DFT results

rock-salt PbSe (Fm-3m) / DFT-HSE06 / a 6.171 angstrom / crystal density 8.087 g/cm3 / average nearest-neighbor distance 3.086 angstrom / d_min(Se–first shell) 3.086 angstrom / distance from selenium to the furthest atom in its first coordination sphere 3.086 angstrom; vs experimental value: a = 6.117 Å (cubic), density = 8.269 g/cm³ (clausthalite, X-ray)
Fm-3m KCl(100) on F-43m GaSb(110), fit 2 / r²SCAN+rVV10 / interfacial work of separation 0.154 J/m^2 / minimum atom–atom distance between film and substrate 3.66 angstrom / interface dipole (ID) -0.266 eV
Hf8C4ON3 (R-3m) / DFT-r2SCAN / average Hf Bader charge 2.05 e / average C Bader charge -2.25 e / average O Bader charge -1.51 e / average N Bader charge -1.95 e
InAl3P3As (Pmm2), biaxially strained by +1.5% in the (001) plane / DFT-PBEsol / static dielectric constant ε0 11.7
hafnium diarsenide (Pnma) / DFT-r2SCAN / mean Hf Bader volume 13.5 Å3 / mean As Bader volume 21.5 Å3
MgPdPt2O6 (magnesium palladium platinum oxide) (Cmmm), O self-interstitial, assuming phase equilibrium with the bulk decomposition products / r²SCAN with HSE06 band edges / ΔEf(q = +1) with the Fermi energy at the VBM 2.47 eV / ΔEf(q = 0) with the Fermi energy at the VBM 2.91 eV / ΔEf(q = -1) with the Fermi energy at the VBM 6.03 eV / ΔEf(q = -2) with the Fermi energy at the VBM 7.88 eV
CdSnPAs (I2_12_12_1), (100) biaxial strain, ε∥ = +2%, ε⊥ = 0 / PET-OMAD-S (machine-learned potential) (remark: without LO-TO splitting) / ω_max(Γ) 302 cm⁻¹
C12H14ClN5O2S (P-1) / r²SCAN+SOC / r2SCAN band gap with spin-orbit coupling 3.66 eV
IrRuPt2O8 (iridium ruthenium platinum oxide) (Immm) / DFT-HSE06 (remark: doubtful: the cells may be in different spin or electronic states, so their differences needn't come from the stated change) / net magnetization 0.08 Bohr magnetons per atom
In2SnBi2 (C2/m) / r²SCAN+rVV10 / incompressibility 46 GPa
Zr5Ti7O24 (zirconium titanium oxide) (Pc), Zr vacancy, 2a site, fractional coordinates 0.78, 0.25, 0.72, growth limit where the defect forms most readily / r²SCAN with HSE06 band edges / ΔEf(q = +4) with the Fermi energy at the VBM 2.19 eV / ΔEf(q = +3) with the Fermi energy at the VBM 3.02 eV / ΔEf(q = +1) with the Fermi energy at the VBM 5.25 eV / ΔEf(q = 0) with the Fermi energy at the VBM 6.31 eV / ΔEf(q = -1) with the Fermi energy at the VBM 8.24 eV / ΔEf(q = -2) with the Fermi energy at the VBM 9.48 eV
amorphous Si4O5N2, Te on Si's site / DFT-HSE06 (remark: this method missed its lab check in oxides; a learned potential made the glass; HSE06 spreads holes too much in silica; often inside a band) / spread (1σ) across sites of the vertical defect level above Ev for charge 0 to +1 0.14 eV / spread (1σ) across sites of the vertical defect level above Ev for charge 0 to -1 0.43 eV